Calculated properties

According to r2SCAN meta-GGA, BaCdH$_4$ (space group I$\bar{4}$2m, #121) has a cell volume V of 210.8 Å³ and a number of formula units Z of 2. According to r2SCAN meta-GGA, LaAg8In3 (space group P3m1) has a cell volume V of 247.8 Å³, a number of atoms in the cell of 12 and a volume per atom of 20.65 Å³. According to r2SCAN meta-GGA, Mo$_3$Cu (space group Immm, #71) has a cell volume V (Z = 2) of 118.5 Å³ and a volume per atom of 14.81 Å³. According to DFT (PBE), Zr5TaC4 (space group P3m1) has a cell volume V of 154.8 Å³ and a number of atoms in the cell of 10. According to r2SCAN meta-GGA, NpIr$_2$Ge$_2$ (space group P4/nmm, #129) has a cell volume V of 180.8 Å³ and a number of atoms in the cell of 10. According to rev-vdW-DF2, La$_2$SiBr$_2$ (space group C2/m, #12) has a cell volume V of 329.9 Å³, a number of formula units Z of 2 and a volume per atom of 32.99 Å³. According to r2SCAN meta-GGA, MnSiP$_5$ (space group Cm, #8) has a cell volume V (Z = 2) of 211.1 Å³. According to HSE06 hybrid DFT, Fe$_2$Pd$_3$Zn (space group P4/mmm, #123) has a cell volume V of 86.86 Å³, a number of atoms in the cell of 6 and a volume per atom of 14.48 Å³. According to PET-MAD-S 1.6 (machine-learned potential), PX-phase PbTiO$_3$ has a cell volume V (Z = 8) of 586.7 Å³ and a volume per atom of 14.67 Å³. According to LAK, PdAuMg (space group I4mm, #107) has a cell volume V (Z = 2) of 104.7 Å³. According to r2SCAN meta-GGA, Cr11Ru4 (space group P42/mnm) has a cell volume V of 380.1 Å³ and a number of atoms in the cell of 30. According to HSE06 hybrid DFT, Co$_3$RhAs$_4$S$_4$ (space group R3, #146) has a cell volume V (hexagonal axes) of 526.6 Å³ and a number of atoms in the cell of 36. According to PET-OMat-S (machine-learned potential), MnP-type NiSi has a cell volume V (8 atoms) of 96.96 Å³. At the r2SCAN meta-GGA level, BaPt$_3$H$_6$ (space group P6/mmm, #191) shows a cell volume V of 136.3 Å³ and a number of atoms in the cell of 10. According to r2SCAN meta-GGA, Ni$_2$H (space group P$\bar{3}$m1, #164) has a cell volume V (Z = 1) of 23.04 Å³. According to DFT (PBEsol), Co$_4$AsP$_3$Te$_4$ (space group Cm, #8) has a cell volume V (Z = 2) of 405.1 Å³.